Calculated properties

Compound; Symmetry; Theory; Result
triclinic C14H20CoCuN4O12; P-1, No. 2; r2SCAN+rVV10; "site-projected magnetic moment of Cu -0.64 Bohr magnetons; site-projected magnetic moment of Co 2.58 Bohr magnetons"
monoclinic NaLiMnSe3; P21/m, No. 11; r2SCAN; site-projected magnetic moment of Mn 3.39 Bohr magnetons
monoclinic PuBr2Cl4; C2/m, No. 12; r2SCAN+rVV10; site-projected magnetic moment of Pu 3.93 Bohr magnetons
paramontroseite vanadium dioxide; Pnma, No. 62; r2SCAN; site-projected magnetic moment of V 0.85 Bohr magnetons